Simulation summary

Ag₅AtF₄ [C2/m, No. 12] was studied in r²SCAN, where its cell volume V (Z = 2) equals 340.2 Å³ and its volume per atom equals 17.01 Å³.
Within GGA-PBEsol, Al₃GaSc₂ [R-3m, No. 166] is found to have a cell volume V (hexagonal axes) of 314.2 Å³ and a number of formula units Z of 3.
Cu₅Y₃ [Cmcm, No. 63] was studied in r²SCAN, where its cell volume V equals 600.0 Å³ and its number of formula units Z equals 4.
Within r²SCAN, CaTa₂O₆ (calcium metatantalate) [C2/m, No. 12] is found to have a cell volume V of 249.2 Å³ and a number of atoms in the cell of 18.
Within r²SCAN, Mg3ZnO4 [Pmmm] is found to have a cell volume V of 74.99 Å³, a number of formula units Z of 1 and a volume per atom of 9.374 Å³.
NiRu₃ [Cmc2₁, No. 36] was studied in MACE-MPA-0 (machine-learned potential), where its cell volume V equals 211.3 Å³ and its number of formula units Z equals 4.
Within r²SCAN, In₄Ni₁₅Si [P4/mmm, No. 123] is found to have a cell volume V (Z = 1) of 244.0 Å³.
Within PET-OMAD-S (machine-learned potential), Hg₄Mg₃STe₆ [R3m, No. 160] is found to have a cell volume V (hexagonal axes) of 1364 Å³ and a number of formula units Z of 3.
Fe₂AsI [P-6m2, No. 187] was studied in PET-OMat-S (machine-learned potential), where its cell volume V (Z = 1) equals 76.57 Å³.
Within r²SCAN+U, CuNb₂O₆ (copper niobate) [C2/m, No. 12] is found to have a cell volume V of 218.0 Å³ and a number of formula units Z of 2.
Within PET-MAD-S 1.6 (machine-learned potential), SrSnO₃ (strontium stannate) [R-3, No. 148] is found to have a cell volume V (hexagonal axes, 30 atoms) of 441.3 Å³ and a volume per atom of 14.71 Å³.
Within SevenNet-0 (machine-learned potential), RuCo5 [P2/m] is found to have a cell volume V of 67.86 Å³ and a number of atoms in the cell of 6.